Simulation summary

With r2SCAN, we obtain for CoAu$_3$Ta$_4$ (P$\bar{3}$m1, No. 164) a unit cell volume (8 atoms) of 151.7 Å³ and a volume per atom of 18.96 Å³.